La3Zn2Ge3 (Cmcm) | DFT-r2SCAN | total spin moment: 0.90 μB/formula unit
VMnFeZn (F-43m) | MS-PBEl (remark: doubtful; another spin order may be lower) | net moment: 1.97 μB/formula unit
CuGaTeS (I212121) | r2SCAN+rVV10 | magnetic moment: 0.00 μB per formula unit
NiCu4Zn4 (I4/mmm) | DFT-r2SCAN | net magnetic moment: 0.00 μB per formula unit
Li2MnSiO4 (Fmm2) | PBE0 | net magnetic moment: 0.00 μB/formula unit
Tl2HgS2 (P-1) | DFT-r2SCAN | magnetic moment: 0.00 μB per formula unit
YCrO3 (R-3c) | rVV10+U (remark: not the ground state) | magnetic moment: 3.0 μB/formula unit
CaRhPtO6 (P312) | PBEsol+SOC (remark: another spin order may be lower) | net magnetic moment: 2.55 μB/formula unit